First-principles data

With MACE-MPA-0 (machine-learned potential), we obtain for HgBe6Te7 (I-4m2) a shear modulus (Hill average) of 31.05 GPa, a Young's modulus (Hill average) of 79.49 GPa, an elastic constant C11 of 110.8 GPa, an elastic constant C12 of 23.95 GPa, an elastic constant C13 of 46.18 GPa and an elastic constant C33 of 87.67 GPa.
Calculations on valence-band holes in CaBi3O6 (R-3, No. 148) with HSE06 + SOC yield a Seebeck coefficient at 300 K (doping 1e+18 per cm³) of 8 μV/K, a Seebeck coefficient at 300 K (doping 1e+19 per cm³) of 8 μV/K, a Seebeck coefficient at 300 K (doping 1e+20 per cm³) of 8 μV/K and a Seebeck coefficient at 300 K (doping 1e+21 per cm³) of 4 μV/K.
Calculations on ZrMo2O8 (C2/m) with the RPA on parting layers (on PBEsol's orbitals, with r²SCAN+D4's spacing and relaxation) yield an exfoliation energy by the RPA of 23.8 meV/Å².
Calculations on PdIrO4 (I4_1md, No. 109) with r²SCAN yield a nearest neighbours (Ir–O) of 1.93 Å and a nearest neighbours (Pd–O) of 1.99 Å.